First-principles data

crystal; symmetry; system; functional; remark; result
monoclinic BeSiAsP; Cc, #9; point defect Na_Be; r²SCAN, against HSE06's band edges; -; "acceptor level above the VBM 0.13 eV; energy separation between the deepest defect level and the nearest band edge 0.13 eV"
monoclinic ordered BeGeAs₁.₅P₀.₅; C2, #5; point defect Si_As; a hydrogen-like model (on r²SCAN's band mass); a hydrogen-like estimate; "acceptor level above the VBM 0.04 eV; energy separation between the deepest defect level and the nearest band edge 0.04 eV"
monoclinic Ba₂Bi₂O₅; P2₁/c, #14; point defect Li_Bi; r²SCAN, against HSE06's band edges; -; acceptor level above the VBM 1.06 eV
cubic Sc₂GeSe₄; Fd-3m, #227; point defect Mg_Sc; a hydrogen-like model (on r²SCAN+rVV10's band mass); a hydrogen-like estimate; "acceptor level above the VBM 0.01 eV; energy separation between the deepest defect level and the nearest band edge 0.01 eV"